First-principles data

DFT-HSE06 predicts that WRb$_3$O$_3$F$_3$ (R3) has a calculated E$_g$^dir of 6.16 eV.

PET-OMAD-S (machine-learned potential) gives pyrite-type ruthenium diselenide (at 1.5 GPa) a longitudinal wave speed c$_L$ in a polycrystal of 5.885 km/s, a transverse sound velocity v$_t$ of the polycrystalline aggregate of 3.510 km/s and an elastic-constant Debye temperature T$_D$ of 449.3 K.

r²SCAN+rVV10 gives InCuCs$_2$Cl$_6$ (P4/mmm) a mass per unit volume of 4.14 g/cm³, a ΔE vs. competing phases of 44 meV/atom and a cohesive energy per atom of 3.31 eV per atom.

rev-vdW-DF2 predicts that AlOF (Pmmn) has a mass per unit volume of 3.38 g/cm³.

DFT-r2SCAN predicts that cubic perovskite Rh$_3$ScB has an electrical resistivity at 300 K of 27.8 uOhm cm.

rev-vdW-DF2 predicts that IrSr$_2$I$_2$ (P-3m1) (remark: the magnetic order is undecided) has a maximum atomic magnetic moment μ$_{max}$ of 0.97 Bohr magnetons, a volume magnetization μ$_{0M}$ of 0.06 T, a magnitude of the spin polarization at the Fermi level of 100 % and a min(E$_{non}$-FM) − E$_{FM}$ of 0.5 meV per magnetic atom.

r²SCAN+rVV10 predicts that AlTl$_3$TeI$_4$ (P1) has a mean atomic volume of 38.7 Å³ per atom.

anisotropic Eliashberg theory in PBEsol gives AgCa (Cmcm) a critical temperature within the anisotropic Migdal–Eliashberg formalism of 0.0 K.

DFT-PBEsol gives a (010) film of Nb2As3P (about 8 Å thick (on the ordered crystal's own axes)) a lattice parameter along the a axis of 7.723 angstrom, a unit-cell parameter b of 8.691 angstrom, an average distance from each atom to its closest neighbor of 2.523 angstrom and a thickness between the outermost atoms of 6.824 angstrom.

PET-OMat-S (machine-learned potential) gives NiCuRu (I4mm) a modulus of rigidity (Hill average) of 80.64 GPa, a VRH-averaged elastic modulus E of 212.8 GPa, a C11 of 298.2 GPa, a C12 of 140.8 GPa, a C13 of 168.2 GPa and a C33 of 228.1 GPa.

DFT-r2SCAN gives HgRbF$_3$ (Cmce) a mass per unit volume of 5.65 g/cm³ and a cohesive energy per atom of 2.89 eV per atom.

DFT-PBE gives WNa$_4$O$_5$ (C2/m) a mean atomic volume of 12.4 Å³ per atom.

DFT-r2SCAN gives V$_4$Tl$_{12}$As$_2$O$_{21}$ (P-31m) a m$_h$* along the heaviest direction of 1.38 mₑ, a VB1–VB2 splitting at the VBM of 0.20 eV, a closest approach in energy of the next band to the lowest conduction band in the vicinity of the CBM of 0.00 eV, a minimum splitting between the top two valence bands near the VBM of 0.11 eV, an absolute CBM offset between spin channels of 0.00 eV and a magnitude of the exchange splitting of the valence band edge of 0.00 eV.

r²SCAN+rVV10 predicts that IrTlSe$_3$ (Cmcm) has a magnetic moment of 0.00 μB/atom.

the RPA on the volume (on PBEsol's orbitals) gives LiBaF3 (Pm-3m) an equilibrium volume V$_0$ within the random phase approximation (RPA) of 12.63 Å³ per atom.

DFT-r2SCAN predicts that Co$_4$MnCa (Cmmm) has a mass per unit volume of 6.13 g/cm³, a cohesive energy per atom of 4.01 eV per atom and an electronic density of states at the Fermi level N(E$_F$) of 0.48 per eV per atom.